First-principles data

Calculations on Nb2CoPt (P4/mmm) with r2SCAN yield a bulk resistivity times mean free path along the axis where the product is largest of 12.3 ×10⁻¹⁶ Ω m².